Compound & Space group & Functional & Result \\
\hline
hexagonal Ir$_{2}$RhMg$_{3}$Y$_{3}$ & #189 & r2SCAN & V$_{zz}$(Y) 3.80 ×10²¹ V/m²; EFG asymmetry (Y) 0.55; V$_{zz}$(Mg) -0.83 ×10²¹ V/m²; EFG asymmetry (Mg) 0.15; absolute value of the nuclear quadrupole coupling constant of magnesium 3.98 MHz; Mg NQR frequency ν$_{NQR}$ (highest line) 1.19 MHz \\
orthorhombic Al$_{10}$Ir$_{2}$Sr & #63 & r2SCAN & V$_{zz}$(Sr) -0.80 ×10²¹ V/m²; EFG asymmetry (Sr) 0.99; absolute value of the nuclear quadrupole coupling constant of strontium 5.91 MHz; Sr NQR frequency ν$_{NQR}$ (highest line) 0.902 MHz \\
monoclinic RuY$_{2}$GeSi & #12 & r2SCAN & V$_{zz}$(Ru) -5.77 ×10²¹ V/m²; EFG asymmetry (Ru) 0.92; absolute value of the nuclear quadrupole coupling constant of ruthenium 64.2 MHz; Ru NQR frequency ν$_{NQR}$ (highest line) 17.2 MHz; V$_{zz}$(Ge) 8.15 ×10²¹ V/m²; EFG asymmetry (Ge) 0.95 \\
YScIn & P63/mmc & r2SCAN & V$_{zz}$(Y) -2.64 ×10²¹ V/m²; EFG asymmetry (Y) 0.00; V$_{zz}$(Sc) 2.51 ×10²¹ V/m²; EFG asymmetry (Sc) 0.00; absolute value of the nuclear quadrupole coupling constant of scandium 13.3 MHz; Sc NQR frequency ν$_{NQR}$ (highest line) 2.86 MHz \\
orthorhombic Zn$_{5}$NiTi$_{6}$ & #71 & r2SCAN & V$_{zz}$(Ni) 1.61 ×10²¹ V/m²; EFG asymmetry (Ni) 0.25; absolute value of the nuclear quadrupole coupling constant of nickel 6.31 MHz; Ni NQR frequency ν$_{NQR}$ (highest line) 3.19 MHz \\
monoclinic SnRh$_{2}$As & #14 & r2SCAN & V$_{zz}$(Sn) 11.9 ×10²¹ V/m²; EFG asymmetry (Sn) 0.74; V$_{zz}$(As) -9.13 ×10²¹ V/m²; EFG asymmetry (As) 0.20; absolute value of the nuclear quadrupole coupling constant of arsenic 68.6 MHz; As NQR frequency ν$_{NQR}$ (highest line) 34.5 MHz \\
rhombohedral AgPd$_{2}$Rh & #166 & r2SCAN & V$_{zz}$(Ag) -1.48 ×10²¹ V/m²; EFG asymmetry (Ag) 0.00 \\
GdFeGeO5 & Pbam & r2SCAN+U & V$_{zz}$(Gd) 12.5 ×10²¹ V/m²; EFG asymmetry (Gd) 0.81; absolute value of the nuclear quadrupole coupling constant of gadolinium 383 MHz; Gd NQR frequency ν$_{NQR}$ (highest line) 211 MHz; V$_{zz}$(Fe) 2.72 ×10²¹ V/m²; EFG asymmetry (Fe) 0.12 \\